Computed values

compound  space group  system  method  result
SnK2SiTe4  I-42m, no. 121  -  HSE  theoretical Eg (direct) 1.82 eV
Tl2Ca  P6_3/mmc, no. 194  -  r²SCAN  total magnetic moment per atom 0.00 Bohr magnetons per atom
Cd2MgTe3  P3m1, no. 156  -  GGA-PBEsol  atomic volume 33.9 Å³/atom
InBP2  P-4m2  -  PET-OMAD-S (machine-learned potential)  atomic volume 17.5 Å³/atom
PuPt3  Pm-3m  -  r²SCAN  density 19.43 g/cc; energy relative to competing phases -16 meV per atom; cohesion energy 5.94 eV per atom
CaTh2As3  Immm  -  r²SCAN  phonon-limited resistivity at room temperature along the most conductive direction (r2SCAN) 25.70 μΩ·cm; ρ_max/ρ_min over crystal directions in r2SCAN 1.12; phonon-limited resistivity at 77 K from the Ziman formula (r2SCAN) 4.65 μΩ·cm; r2SCAN relative temperature coefficient of the electron-phonon resistivity, d(ln ρ)/dT, at room temperature 0.36 % per K; Drude relaxation time at room temperature 15.1 fs; intraband plasma energy at the r2SCAN level 3.46 eV
Si5C7  Cm, no. 8  -0.5% isotropic strain within the (010) plane  LDA  density of states N(E) averaged over approximately EF ± 0.4 eV 0.093 states/eV per atom
Bi2Ti6N  P-3m1, no. 164  -  r²SCAN  density 7.92 g/cc; cohesion energy 4.75 eV per atom; density of states at the Fermi energy 0.88 per eV per atom
TlCl  Cmcm, no. 63  -  r²SCAN  total magnetic moment per atom 0.00 Bohr magnetons per atom
Li2BF5  I4_1/amd, no. 141  -  r²SCAN  ⁷Li NQR frequency 0.139 MHz; lithium-7 quadrupolar coupling 0.269 MHz
Li2FeO3  C2/c  double counting: following, kelvin: 600  PBEsol+DMFT at 600 K, paramagnetic  DMFT band gap in the paramagnetic phase 0.0 eV; maximum persistent local moment μ_loc (one Cartesian component, paramagnetic DMFT) 3.8 μB; largest DMFT instantaneous local moment m_inst along the spin quantisation axis 3.96 μB
SiGe  P-3m1, no. 164  +2% isotropic strain within the (0001) plane  Tersoff (force field)  strain-induced change in total energy 10.28 meV per atom; mean in-plane normal stress in the tension-positive convention 3.758 GPa
GaIrOsZr  F-43m, no. 216  -  r²SCAN  theoretical electronic band gap 0.16 eV
NbTaN2  P-6m2, no. 187  1/1 SL  GGA-PBEsol  bulk modulus B0 350 GPa
MgNaAs  P4/nmm, no. 129  +1% isotropic strain within the (001) plane  HSE06@PBE  theoretical electronic band gap 1.71 eV
AuTe2Br  Cmcm  -  r2SCAN+rVV10  me* 0.30 m0